First-principles data

Within r2SCAN, monoclinic Cu2HgSiTe2Se2(1 1 0) surface (C2, No. 5) is found to have a specific surface energy of 0.36 J/m².